Calculated properties

HSE06 run on In6Cu7LaO14 (R-3) finished: magnetic moment = 0.00 μB per formula unit
MS1 run on RuPd8 (I4/mmm) finished: magnetic moment = 5.31 μB per formula unit
mBEEF run on Ni3Co4Ru (Pmmm) (remark: another spin order may be lower) finished: magnetic moment = 10.70 μB per formula unit
r²SCAN run on TiAg2BaSe4 (P2) finished: magnetic moment = 0.00 μB per formula unit
r²SCAN run on AlNiTa4 (I422) finished: magnetic moment = 0.00 μB per formula unit
HSE06 run on LaBa2SbO6 (R-3) finished: magnetic moment = 0.00 μB per formula unit
r²SCAN+rVV10 run on Cu3KTe2 (C2/m) finished: magnetic moment = 0.00 μB per formula unit
r²SCAN+U run on Co2K3F7 (I4/mmm) finished: magnetic moment = 0.00 μB per formula unit
r²SCAN+rVV10 run on In2TeSe2 (I41md) finished: magnetic moment = 0.00 μB per formula unit
BLYP run on lacunar spinel AlMo4S8 (F-43m) finished: magnetic moment = 0.44 μB per formula unit
r²SCAN run on TaTiO4 (Pnc2) (remark: another spin order may be lower) finished: magnetic moment = 1.00 μB per formula unit
r²SCAN run on OsInO4 (P21/c) (remark: other calculations of this phase find no net moment) finished: magnetic moment = 2.46 μB per formula unit
r²SCAN run on In3TlS5 (C2/m) finished: magnetic moment = 0.00 μB per formula unit
r²SCAN+rVV10 run on MoSc6O12 (R-3) finished: magnetic moment = 0.00 μB per formula unit
r²SCAN run on Rh4LaBa2Sb3 (P-4m2) finished: magnetic moment = 0.64 μB per formula unit
r²SCAN+rVV10 run on SnBiAgSe3 (C2/m) finished: magnetic moment = 0.00 μB per formula unit